With r²SCAN+rVV10, we obtain for a random alloy of Bi1.958La0.042S3 [Pnma] a formation enthalpy of -0.50 eV per atom. With HSE06 with spin–orbit coupling, we obtain for valence-band holes in aluminum arsenide a maximum power factor per unit relaxation time (PF/τ) for Seebeck magnitudes ≥ 100 μV/K at 300 K of 8.9 ×10¹⁰ W/(m K² s) and a maximum power factor per unit relaxation time (PF/τ) for Seebeck magnitudes ≥ 100 μV/K at 600 K of 36 ×10¹⁰ W/(m K² s). With r2SCAN, we obtain for NiCu [P-6m2, no. 187] a Ni 3d PDOS per atom integrated over occupied states of 8.9, a mean energy of the filled nickel 3d states measured from the Fermi level of -1.67 eV, a Cu 3d PDOS per atom integrated over occupied states of 9.8 and a mean energy of the filled copper 3d states measured from the Fermi level of -2.92 eV. With DD-RSH-CAM, we obtain for a C_i center in tungstenite (tungsten disulfide) [P63/mmc, no. 194] an acceptor level (0/-1) above E_v of 0.80 eV, an acceptor level (0/-1) below E_c of 0.82 eV, a double acceptor level (-1/-2) above E_v of 1.36 eV and a double acceptor level (-1/-2) below E_c of 0.26 eV. Calculations on Pm-3n W(110)/P42/ncm AuI(001) with r²SCAN+rVV10 yield a shortest nearest-neighbour distance across the interface of 2.66 Å and an interfacial dipole shift of -0.28 eV. With r²SCAN+rVV10, we obtain for P42/nmc ZrO2(001)/F-43m AlP(100) a shortest nearest-neighbour distance across the interface of 1.77 Å and an interfacial dipole shift of -1.62 eV. With r²SCAN+rVV10, we obtain for PuBr2 [P63mc, no. 186] a formation enthalpy of -1.78 eV per atom. Calculations on HfZrFe10 [Pmmm, no. 47] with r2SCAN yield a DOS at the Fermi level of 0.48 per eV per atom. Calculations on SrAg2GaAl [Imm2, no. 44] with r2SCAN yield a distance between the nearest silver and gallium atoms of 2.59 Å, a distance between the nearest gallium and aluminum atoms of 2.63 Å and a distance between the nearest strontium and silver atoms of 3.40 Å. With r2SCAN, we obtain for NbP4O12 [C2/c, no. 15] (at 300 K) a cutoff frequency for 50% of the phonon heat transport of 51 1/cm. With r²SCAN+rVV10, we obtain for InSbSe [Pm, no. 6] a conduction-band mass along the layers of 0.31 m0, an electron DOS mass m_de of 0.38 m0, an effective density of states in the conduction band at 300 K of 6e+18 cm^-3, an energy separation between the two lowest conduction bands of 0.79 eV, an effective mass of a hole (m*_h) of 0.72 m0 and a m_h* (∥ layers) of 0.88 m0. With r2SCAN, we obtain for the (100) face of MgCoIn [P42/mmc, no. 131] a surface energy of 1.06 J/m^2. Calculations on a Ge_B center in magnesium orthoborate [Pnnm, no. 58] (in the growth that favours it most) with r²SCAN with HSE06 band edges yield a formation energy (charge 0, Fermi level at VBM) of 3.53 eV and a formation energy (charge -1, Fermi level at VBM) of 8.04 eV. With PBEsol, we obtain for KLiTe [P63/mmc] a CBM effective mass of 0.25 m0. Calculations on BaMn3Co8Ge3As2 [P4/mmm, no. 123] with r2SCAN (remark: the magnetic order is undecided) yield a net magnetic moment μ of 0.00 μB/atom. With r2SCAN, we obtain for CuZn3InS5 [P1, no. 1] a pressure coefficient of the band gap dE_g/dP of 57.8 meV/GPa, a computed hydrostatic deformation potential of the gap (dE_g/dlnV) of -4.38 eV, a computed V(∂E_g^dir/∂V) of -4.38 eV and an incompressibility K of 75.8 GPa. With HSE06, we obtain for Nd2YIn3O9 [P63cm, no. 185] (remark: 4f levels left out) a computed smallest direct band-gap energy E_g,dir of 3.85 eV. With r2SCAN, we obtain for BiMg2O4 [C2/m, no. 12] a Bi 6s PDOS at E_F (states/eV/Bi atom) of 0.31, a Bi 6p PDOS at E_F (states/eV/Bi atom) of 0.006 and an O 2p PDOS at E_F (states/eV/O atom) of 0.21. Calculations on P-6m2 TaN(10-10)/Fm-3m Ir(110) with r²SCAN+rVV10 yield a work of separation W_sep of 3.32 J/m^2, a shortest nearest-neighbour distance across the interface of 2.02 Å and an interfacial contact potential of 0.33 eV. With r2SCAN, we obtain for 151Eu Mössbauer spectroscopy of LiEuLuS3 [C2/m, no. 12] a Eu Mössbauer isomer shift with respect to EuF3 of -11.5 mm/s, a Eu quadrupole interaction eQV_zz of 7.62 mm/s, a main component V_zz of the EFG tensor at Eu of 6.06 ×10²¹ V/m² and a η_Q(Eu) of 0.14. With HSE06, we obtain for VFeSb [P63/mmc, no. 194] (+3% uniaxial strain along [1-100], other dimensions held) (remark: doubtful) a net magnetic moment μ of 1.17 μB/atom. With PBEsol, we obtain for MgBeZn2Se4 [P3m1, no. 156] a formation enthalpy of -0.78 eV per atom. With r²SCAN+U, we obtain for Cr4Zr3NbF24 [Pm, no. 6] a hole mass along the b-axis of 36 m0. Calculations on NiPdB [P21/m, no. 11] with r2SCAN yield a resistivity × MFP, worst axis of 14.2 ×10⁻¹⁶ Ω m².